Simulation summary

Task: estimate the r²SCAN result for Cr1 Mo1 V2 (F-43m) ((001) in-plane biaxial strain of -1.5%).
Answer: lowest optical phonon frequency at Γ (imaginary shown as negative) 243.9 1/cm